According to r²SCAN, Sc2InGe in P21/m has an energy above hull of 87 meV/atom, a cohesive energy of 4.25 eV/atom, a states at Fermi level of 0.67 per eV per atom, an unenhanced Sommerfeld coefficient of 6.28 mJ/(mol K²) and a density of 5.32 g/cm³.
According to r²SCAN, quasi-skutterudite Ca3Rh4Sn13 has an energy above hull of 0.0 meV/atom, a cohesive energy of 4.01 eV/atom, a states at Fermi level of 0.48 per eV per atom, an unenhanced Sommerfeld coefficient of 22.4 mJ/(mol K²), a density of 7.44 g/cm³ and a formation energy with spin-orbit coupling of -0.492 eV/atom.
According to r²SCAN, α-bismuth tetratitanate (Bi2Ti4O11) has a vibrational entropy (50 K) of 32 J/(mol K), a vibrational entropy (100 K) of 97 J/(mol K), a vibrational entropy (200 K) of 233 J/(mol K), a vibrational entropy (298 K) of 350 J/(mol K), a vibrational entropy (600 K) of 607 J/(mol K) and a vibrational entropy (1000 K) of 813 J/(mol K).
At the r²SCAN level, tetragonal MgRuSn4 in I4/mcm shows an energy above hull of 0.0 meV/atom, a cohesive energy of 3.68 eV/atom, a states at Fermi level of 0.22 per eV per atom, an unenhanced Sommerfeld coefficient of 3.12 mJ/(mol K²), a density of 7.68 g/cm³ and a formation energy with spin-orbit coupling of -0.172 eV/atom.